Valence-band holes in Sr7Hf(BO3)6 (#148) was studied in HSE06 with spin–orbit coupling (remark: The holes are so heavy that they may hop rather than move in bands, which the calculation assumes), where its Seebeck coefficient at 900 K and a carrier concentration of 1e+18 cm⁻³ equals 845 uV/K, its Seebeck coefficient at 900 K and a carrier concentration of 1e+19 cm⁻³ equals 647 uV/K, its Seebeck coefficient at 900 K and a carrier concentration of 1e+20 cm⁻³ equals 448 uV/K and its Seebeck coefficient at 900 K and a carrier concentration of 1e+21 cm⁻³ equals 250 uV/K.